First-principles data

At the DFT (r2SCAN) level, YMgB5O10 in P21/c shows an electron density of states mass of 1.7 m_e, an effective density of conduction states at 300 K of 5.6e+19 per cm³, a distance to the next conduction band of 0.18 eV, a hole mass of 15 m_e, a hole density of states mass of 16 m_e and an effective density of valence states at 300 K of 1.6e+21 per cm³.
At the r2SCAN+U level, Ac2MgCrO6 in No. 14 shows an electron density of states mass of 6.2 m_e, an effective density of conduction states at 300 K of 3.9e+20 per cm³, a distance to the next conduction band of its spin of 0.00 eV, a distance to the conduction bottom of the other spin of 1.47 eV, a hole mass of 4.3 m_e and a hole density of states mass of 7.0 m_e.
According to r2SCAN+U, Rb2NaCrF6 in Fm-3m has an electron density of states mass of 4.0 m_e, an effective density of conduction states at 300 K of 2e+20 per cm³, a distance to the next conduction band of its spin of 0.18 eV, a distance to the conduction bottom of the other spin of 0.93 eV, a hole mass of 22 m_e and a hole density of states mass of 26 m_e.
According to r2SCAN+U, CeGd2TaO7 in Cmcm has an electron density of states mass of 4.6 m_e, an effective density of conduction states at 300 K of 2.5e+20 per cm³, a distance to the next conduction band of its spin of 0.00 eV, a hole mass of 46 m_e, a hole density of states mass of 22 m_e and an effective density of valence states at 300 K of 2.5e+21 per cm³.